DFT results

We ran PBEsol on trigonal PtAs (P-3m1, No. 164) and found that its lowest zone-center optical phonon frequency (negative if imaginary) is 97.14 cm-1, its phonon-limited basal-plane resistivity at 300 K is 8.213 μΩ cm, its phonon contribution to the c-axis resistivity at 300 K is 14.77 μΩ cm, its EPC constant λ is 0.417 and its electron mean free path (EMFP) at 300 K is 11.66 nm.

When trirutile-type Li2TiF6 is calculated with r2SCAN, the enthalpy of formation is -3.5 eV/atom.

When HfCo4Au (F-43m) is calculated with r2SCAN, the n(Hf 5d) per atom summed over filled states is 3.3, the centre of gravity of the occupied Hf 5d states with respect to the Fermi energy is -2.96 eV, the n(Co 3d) per atom summed over filled states is 7.7, the centre of gravity of the occupied Co 3d states with respect to the Fermi energy is -2.80 eV, the n(Au 5d) per atom summed over filled states is 9.6 and the centre of gravity of the occupied Au 5d states with respect to the Fermi energy is -5.34 eV.

We ran r2SCAN on cubic Gd3AlC (Pm-3m, No. 221) and found that its bulk modulus B is 75 GPa.